formula	space group	case	method	remark	result
CaCuP	P63/mmc	interstitial P (P(i))	r²SCAN with HSE06 band edges	further charges may be stable	ε(0/−1) − Ev 0.01 eV; Ec − ε(0/−1) 0.40 eV
RbNaZn2P2	P-3m1	C dopant on a P site (C(P))	r²SCAN with HSE06 band edges	-	ε(0/−1) − Ev 0.39 eV; Ec − ε(0/−1) 1.22 eV
anatase TiO2	-	vacancy-Mg pair (V(O)–Mg(Ti))	r2SCAN meta-GGA	Mg_Ti–v_O(+2) is lower with its parts further apart; the host may rearrange around Mg_Ti–v_O(+2)	ε(+2/0) − Ev 0.19 eV
AgMg2AlTe4	I-42m	Al vacancy	HSE06 hybrid DFT	-	ε(0/−2) − Ev 1.31 eV; Ec − ε(0/−2) 1.36 eV; ε(−2/−3) − Ev 1.75 eV; Ec − ε(−2/−3) 0.93 eV
Cu2Al2SeS3	C2	F dopant on a S site (F(S)), 4c lattice site at (0.25, 0.27, 0.74) in reduced coordinates	HSE06 hybrid DFT	-	ε(+1/−1) − Ev 2.00 eV; Ec − ε(+1/−1) 0.85 eV
Ag2InGaTe4	I-4	F dopant on a Te site (F(Te))	HSE06 hybrid DFT	-	ε(+1/−1) − Ev 0.71 eV; Ec − ε(+1/−1) 0.43 eV
CaF2	Pnma	interstitial Cu	HSE06 hybrid DFT	further charges may be stable	ε(+2/+1) − Ev 3.69 eV; Ec − ε(+2/+1) 6.33 eV; ε(+1/−1) − Ev 7.12 eV; Ec − ε(+1/−1) 2.89 eV
monoclinic HfO2	P21/c	Y on Hf's site next to a vacancy of O	r2SCAN meta-GGA	at or just beyond a band edge in HSE06	ε(−2/−3) − Ev 4.96 eV